DFT (r2SCAN) predicts that Pd2MnSi [Cmcm] has a ΔE_hull of 19 meV per atom, an atomisation energy per atom of 4.60 eV atom⁻¹, a N(E_F) of 0.27 per eV per atom, a bare Sommerfeld coefficient of 2.52 mJ/(mol K²) and a density ρ of 8.39 g cm⁻³.